As<sub>2</sub>SrTc<sub>2</sub> (space group I4/mmm, tetragonal) | r2SCAN+rVV10 | cell volume: 203.1 Å³ | number of formula units Z: 2
Co<sub>2</sub>Pt<sub>7</sub> (space group Fmmm, orthorhombic) | GGA-PBEsol | cell volume (36 atoms): 510.5 Å³
Se<sub>2</sub>Sn (space group Pa-3, cubic) | optB88-vdW | cell volume (Z = 4): 371.6 Å³
B<sub>2</sub>FeO<sub>6</sub>V (space group R-3, rhombohedral) | HSE | cell volume (hexagonal axes, 30 atoms): 268.2 Å³
AuCs<sub>2</sub>H<sub>5</sub> (space group I4mm, tetragonal) | HSE | cell volume (Z = 2): 377.8 Å³
Al<sub>3</sub>CoCuNi (space group P4mm, tetragonal) | GGA-PBEsol | cell volume: 71.64 Å³ | number of atoms in the cell: 6
AsIn<sub>5</sub>P<sub>3</sub>Sb (space group Cm, monoclinic) | DFT-LDA | cell volume: 540.5 Å³ | number of atoms in the cell: 20
N<sub>6</sub>TaTiZr<sub>4</sub> (space group Amm2, orthorhombic) | PET-MAD-S 1.6 (machine-learned potential) | cell volume: 272.7 Å³ | number of atoms in the cell: 24
Mg<sub>3</sub>S<sub>2</sub>Te (space group P31m, trigonal) | GGA-PBEsol | cell volume (12 atoms): 308.2 Å³
Br<sub>2</sub>Ca<sub>2</sub>CuO<sub>2</sub> (space group I4/mmm, tetragonal) | r2SCAN+rVV10 | cell volume: 254.2 Å³ | number of formula units Z: 2
O<sub>4</sub>PTa (space group Cm, monoclinic) | HSE | cell volume: 161.6 Å³ | number of atoms in the cell: 12
AgF<sub>2</sub>Na (space group P3m1, trigonal) | GGA-PBE | cell volume (12 atoms): 170.6 Å³ | volume per atom: 14.21 Å³